With r²SCAN, we obtain for Ca3Dy2Ge3O12 [Ia-3d, #230] a cell volume V (160 atoms) of 2106 Å³ and a volume per atom of 13.16 Å³.

Calculations on BaIr2Si2 [P21/c] with r²SCAN yield a cell volume V (Z = 4) of 411.4 Å³.

Calculations on Sr4Ga2Al [R-3m, #166] with SevenNet-0 (machine-learned potential) yield a cell volume V (hexagonal axes) of 725.7 Å³ and a number of formula units Z of 3.

With rev-vdW-DF2, we obtain for ZrSnPt2Se8 [Pm, #6] a cell volume V of 284.3 Å³ and a number of formula units Z of 1.

Calculations on SrZn2Sn2 [P2_1/m, #11] with PET-OMAD-S (machine-learned potential) yield a cell volume V of 235.7 Å³, a number of formula units Z of 2 and a volume per atom of 23.57 Å³.

Calculations on Cs2VF4 [I4/mmm, #139] with r2SCAN+D3(BJ)-ATM (remark: not the ground state) yield a cell volume V (Z = 2) of 264.5 Å³.

Calculations on InAlP2 [P-4m2, #115] with DFT-LDA yield a cell volume V of 88.64 Å³ and a number of formula units Z of 1.

With GGA-PBEsol, we obtain for B20 MnSi [P2_13, #198] a cell volume V of 90.16 Å³, a number of formula units Z of 4 and a volume per atom of 11.27 Å³.

With HSE, we obtain for CsKCd2SPo2 [Cm] a cell volume V (Z = 2) of 532.5 Å³ and a volume per atom of 38.04 Å³.

Calculations on Al3PAs2 [P3m1, #156] with r²SCAN yield a cell volume V of 132.8 Å³, a number of formula units Z of 1 and a volume per atom of 22.13 Å³.

Calculations on rocksalt SnTe with GGA-PBE yield a cell volume V (8 atoms) of 267.6 Å³.

With GGA-PBEsol, we obtain for MgHgS2 [P-4m2, #115] a cell volume V (4 atoms) of 95.64 Å³.